| Compound | Space group | Theory | Result |
|---|---|---|---|
| BaSrRhH₅ | #129 | DFT (r2SCAN) | conventional cell volume (16 atoms) 240.8 Å³ |
| ZnPt₂In | #25 | PET-OMat-S (machine-learned potential) | volume of the unit cell (4 atoms) 66.14 Å³ |
| Sc₅Zr₃N₈ | #166 | DFT (r2SCAN) | cell volume V (hexagonal axes) 557.8 Å³; number of atoms in the cell 48 |
| ZnPd2In | Fm-3m | DFT (r2SCAN) | volume of the unit cell 252.1 Å³; number of atoms in the cell 16 |